Calculated properties

A nanosheet of Ge2SeTe (bilayer, parallel stacking, Se over Ge) was studied in rev-vdW-DF2, where its binding energy of the two layers equals 0.194 J/m².

Within r2SCAN+D3(BJ), a nanosheet of diindium monoxide (bilayer, one layer rotated by 180°, In over deeper-lying In) (remark: doubtful) is found to have a binding energy of the two layers of 0.368 J/m².

A sheet of CaMgSbI (two layers, turned 180°, I over Ca) was studied in rVV10, where its binding energy of the two layers equals 0.235 J/m².